DFT results

## hexagonal Sc6MnSb2 in P-62m, (0001) slab, terminated by Sc3Sb2 over Sc3Mn
DFT-r2SCAN results
work function: 3.5 eV

## monoclinic C6H8Cl4N4Pd in P21/c
r²SCAN+rVV10 results
elastic constant (C46): 5.5 GPa

## hexagonal BaRh2Cu3 in P6/mmm
DFT-HSE06 results
remark: without LO-TO splitting
highest zone-center phonon: 230 cm-1

## LuB2C2 in P4/mbm
DFT-r2SCAN results
superconducting gap: 0.66 meV
gap spread: 31 %
London penetration depth: 47 nm
coherence length: 160 nm
Sommerfeld coefficient with phonon enhancement: 2.9 mJ/(K² mol of formula units)
states of both spins at Fermi level: 0.16 per eV per atom

## monoclinic ordered Sn0.5Ge0.5Te in Pm
DFT-r2SCAN results
r2SCAN gap without the coupling: 0.16 eV

## hexagonal YCo in P63/mmc
DFT-r2SCAN results
shear modulus: 26 GPa
Young's modulus: 68 GPa

## rhombohedral BiHgO3 in R-3c
r²SCAN+rVV10 results
formation energy: -0.8 eV/atom

## tetragonal LaAgOS in P4/nmm
DFT-r2SCAN results
electron density of states mass: 0.39 m_e
effective density of conduction states at 300 K: 6.1e+18 per cm³
distance to the next conduction band: 1.24 eV
hole mass: 0.87 m_e
hole density of states mass: 1.7 m_e
effective density of valence states at 300 K: 5.4e+19 per cm³

## monoclinic CsYI4 in C2/c
r²SCAN+rVV10 results
energy above hull: 70 meV/atom
cohesive energy: 3.46 eV/atom
density: 3.54 g/cm³
formation energy with spin-orbit coupling: -1.621 eV/atom

## Yb-211 (BaYb2CuO5)
DFT-r2SCAN results
distance to the next valence band of its spin: 0.18 eV

## YZr2Cu in Immm
DFT-r2SCAN results
colour CIELAB (L*): 79
colour CIELAB (a*): -1
colour CIELAB (b*): 0.00
colour CIELAB (C*): 1

## hexagonal Ca(OH)Br in P63mc
DFT-HSE06 results
theoretical band gap: 5.8 eV

## trigonal Cs3NaPu2Br9 in P-3m1
r²SCAN+U results
plasma frequency: 0.27 eV
rms Fermi velocity: 0.52 ×10⁵ m/s
resistivity times mean free path: 367 ×10⁻¹⁶ Ω m²
lowest plasma frequency: 0.10 eV
highest plasma frequency: 0.33 eV
resistivity times mean free path along best axis: 260 ×10⁻¹⁶ Ω m²

## hexagonal MgIrP in P-62m
optPBE-vdW results
density of states within about 0.4 eV of the Fermi level: 0.289 states/eV per atom

## monoclinic MgCoCl4 in P2/m
r²SCAN+U+rVV10 results
nearest neighbours (Co–Cl): 2.46 Å
nearest neighbours (Mg–Cl): 2.49 Å

## diamond-cubic Si, interstitial vanadium diffusion, neutral charge state, unpaired electrons: 1
DFT-HSE06 results
remark: If the spin changes on the way, to 5 unpaired electrons, the barrier in r2SCAN could be as low as 1.18 eV; In HSE06 the form with 5 unpaired electrons is 0.09 eV lower, and its own barrier is 1.00 eV; If the spin changes on the way, to 3 unpaired electrons, the barrier in r2SCAN could be as low as 1.38 eV; If the spin changes on the way, to 3 unpaired electrons, the barrier in HSE06 could be as low as 1.12 eV
migration barrier (in all three dimensions): 1.52 eV

## rhombohedral Ti2Co3Cu in R-3m
AM05 results
remark: doubtful: it includes the strain energy of another functional's geometry
formation energy: -0.2 eV/atom

## film of I-42d AgInS2(110) on P4/nmm PrOI(001)
r²SCAN+rVV10 with HSE06 band edges results
remark: 4f levels left out
valence offset (film less substrate): 0.827 eV
conduction offset (film less substrate): -2.04 eV

## Sc3ZrGa12 in P4/mmm
DFT-r2SCAN results
theoretical band gap: 0.0 eV

## orpiment (As2S3), N-for-S substitution, site 4e at 0.39 0.62 0.9
r²SCAN+rVV10 with HSE06 band edges results
unpaired electrons (charge +1): 0.00
unpaired electrons (charge 0): 1
unpaired electrons (charge -1): 0.00

## trigonal CsAsTeO6 in P312
DFT-r2SCAN results
distance to the next valence band: 0.02 eV

## orthorhombic MoPd in Pmma
DFT-r2SCAN results
wavelength (dip in reflectance): 460 nm
reflectance (dip in reflectance): 59 %

## Co2HfSi2 in I4/mmm, +2% biaxial strain in the (110) plane, other dimensions held
DFT-PBEsol results
remark: without LO-TO splitting
highest zone-center phonon: 491 cm-1

## a-SiAlON (22.6 at.% Si, 16.3 at.% Al, 44 at.% O and 17.1 at.% N)
r²SCAN+rVV10 results
remark: a learned potential made the glass
density: 2.870 g/cm³
Young's modulus: 142.130 GPa
mean coordination of the cations: 4.162
mean bond length: 1.736 Å
formation energy: -2.444 eV/atom